Calculated properties

Formula & Space group & Functional & Result \\
\hline
La4PtPSe2 & P2/m & r2SCAN+rVV10 & nearest neighbours (La–Pt) 2.93 Å; nearest neighbours (La–P) 2.96 Å; nearest neighbours (La–Se) 3.06 Å \\
Ag2InGaTe4 & I-42m & r2SCAN+rVV10 & nearest neighbours (Ga–Te) 2.64 Å; nearest neighbours (Ag–Te) 2.75 Å; nearest neighbours (In–Te) 2.82 Å \\
LaMoPO & P4/nmm & r2SCAN meta-GGA & nearest neighbours (La–O) 2.35 Å; nearest neighbours (Mo–P) 2.51 Å \\
FeNi3Cu4 & C2/m & r2SCAN meta-GGA & nearest neighbours (Fe–Ni) 2.42 Å; nearest neighbours (Cu–Cu) 2.48 Å; nearest neighbours (Ni–Ni) 2.48 Å \\
Sr2La2O5 & Cmce & r2SCAN meta-GGA & nearest neighbours (La–O) 2.35 Å; nearest neighbours (Sr–O) 2.51 Å \\
Nb2Co3B2 & C2/m & r2SCAN meta-GGA & nearest neighbours (Co–B) 2.09 Å; nearest neighbours (Nb–B) 2.39 Å \\
NaV5S8 & Cm & r2SCAN meta-GGA & nearest neighbours (V–S) 2.28 Å; nearest neighbours (Na–S) 3.06 Å \\
Ca2NiIrN2 & P4_2/mnm & r2SCAN meta-GGA & nearest neighbours (Ni–N) 1.75 Å; nearest neighbours (Ir–N) 1.87 Å; nearest neighbours (Ca–N) 2.54 Å \\